Calculations on α-Ce2S3 (Pnma) (at 300 K) with r2SCAN meta-GGA yield a third-order force as a percentage of the second-order force for classical thermal displacements of 16, a Γ_4ph as a percentage of Γ_total for heat-carrying phonons of 6 and a percentage contribution of tunneling to thermal conductivity of 9.
With r²SCAN+rVV10, we obtain for a (1 0 -3)-oriented K2NdP2S7 surface (P2_1/c, No. 14) (terminated by KS (out of K4S8), with a half layer of S, PS, Nd, P, a half layer of S, K3S7 (out of K4S8) and 2 S beneath, from the bulk band edges) (remark: 4f levels left out) a surface electron affinity (EA) of 2.9 eV.
Calculations on ZnGa2SiAs4 (I-42m, No. 121) with r2SCAN meta-GGA yield an elastic stiffness C11 of 120 GPa, an elastic stiffness C12 of 50.8 GPa, an elastic stiffness C13 of 53.0 GPa, an elastic stiffness C33 of 118 GPa, an elastic stiffness C44 of 61.9 GPa and an elastic stiffness C66 of 60.3 GPa.
Calculations on gittinsite (CaZrSi2O7) with r²SCAN + SOC yield a r²SCAN energy gap with spin-orbit interaction of 5.36 eV.
Calculations on NiAs-type CrS (P63/mmc) (on the lattice of NbS) with DFT (PBEsol) yield a softest optical mode frequency at q = 0 (negative if unstable) of 148.1 cm-1.
Calculations on Ca2MnN3 (C2/c) with r2SCAN meta-GGA yield an elastic stiffness C11 of 173 GPa, an elastic stiffness C12 of 39.9 GPa, an elastic stiffness C13 of 68.9 GPa, an elastic stiffness C22 of 215 GPa, an elastic stiffness C23 of 59.5 GPa and an elastic stiffness C33 of 228 GPa.
Calculations on BaRu (P6_3/mmc, No. 194) with DFT-LDA yield a formation energy of 0.5 eV per atom.
Calculations on La4NiGa3 (Pmm2, No. 25) with r2SCAN meta-GGA yield a density of states within about 0.2 eV of the Fermi energy of 0.870 states/eV per atom.
Calculations on Rb2MnNp2Te6 (C2/m, No. 12) with r²SCAN+rVV10 yield a J_s of 0.30 T and a Fermi-level spin polarization of 100 %.
With DFT (PBEsol), we obtain for Be3Mg3SeTe5 (P3m1, No. 156) a V/N of 26 Å^3/atom.
Calculations on Ta3Se (Pm-3n, No. 223) with r2SCAN meta-GGA (remark: without LO-TO splitting) yield a maximum zone-center phonon frequency (no LO-TO splitting) of 243 cm-1.
Calculations on Cs2Cu3VF12 (C2/m) with HSE06 hybrid DFT yield a magnitude of the largest Cu magnetic moment within atomic spheres of 0.82 Bohr magnetons and a magnitude of the largest V magnetic moment within atomic spheres of 0.79 Bohr magnetons.
With r2SCAN meta-GGA, we obtain for Li4HF3 (Pm-3m, No. 221) ([110]–[001] shear strain: +2.25%) a softest optical mode frequency at q = 0 (negative if unstable) of 244.2 cm-1, a mean high-frequency relative permittivity of 2.226 and an isotropically averaged refractive index n(λ → ∞) of 1.492.
Calculations on Eu2CN2Cl2 (C2/m, No. 12) with DFT-LDA yield a magnetic moment of 2.0 μB per atom.
With r2SCAN meta-GGA, we obtain for NbPdS2 (P63/mmc) an electron occupation of the 4d subshell per palladium atom of 9.2, an E_F-referenced center of mass of the occupied Pd 4d partial DOS of -1.97 eV, an electron occupation of the 4d subshell per niobium atom of 4.2, an electron occupation of the 3p subshell per sulfur atom of 4.4 and an E_F-referenced center of mass of the occupied S 3p partial DOS of -4.06 eV.
With PET-OMat-S (machine-learned potential), we obtain for MoTi2SiC4 (P3m1) a softest optical mode frequency at q = 0 (negative if unstable) of 95.71 cm-1.
With r²SCAN+rVV10, we obtain for Tl3Sc2CrSe6 (C2/m, No. 12) a magnetic moment of 0.0 μB per atom.
Calculations on W2CoIr9 (P4/mmm, No. 123) with r2SCAN meta-GGA yield a magnetic moment of 0.0 μB per atom.
With CHGNet 0.3.0 (machine-learned potential), we obtain for Rh8Ge (I4/mmm) (-1.5% biaxial strain in the (110) plane) a V/N of 14 Å^3/atom.
Calculations on a native oxygen interstitial (O_i) in Sr4RhTaO8 (Cmmm, No. 65) (Δμ at the growth limit of lowest defect ΔH_f) with r²SCAN with HSE06 band edges (remark: further charges may be stable) yield a defect formation energy E^f for a mid-gap Fermi level of 1.23 eV.
With Meep, on r²SCAN with the gap of HSE06, we obtain for Mn2GeS4 (Pnma, No. 62) a WGP extinction ratio at 193 nm of 34.6 dB and an optical transmission through the wire-grid polarizer (WGP) at 193 nm of 23 %.
With HSE06 + SOC, we obtain for holes in the valence band of KCa(CO3)F (P-6m2, No. 187) a highest power factor normalised by the relaxation time at 300 K of 13 ×10¹⁰ W/(m K² s), a highest power factor normalised by the relaxation time at 600 K of 24 ×10¹⁰ W/(m K² s) and a highest power factor normalised by the relaxation time at 900 K of 32 ×10¹⁰ W/(m K² s).
With r²SCAN+rVV10 shifted to the HSE06 gap, we obtain for SbOBr (C2/m) a long-wavelength refractive index of 2.33, a high-frequency dielectric constant of 5.45, a 589 nm refractive index of 2.50, a birefringence in the long-wavelength limit of 0.527, a birefringence (λ = 589 nm) of 0.725 and a lowest photon energy with direct absorption coefficient α_dir ≥ 1 μm⁻¹ of 2.87 eV.
Calculations on C8H7NO4S (P-1, No. 2) with r²SCAN+rVV10 yield a calculated band gap E_g of 1.9 eV.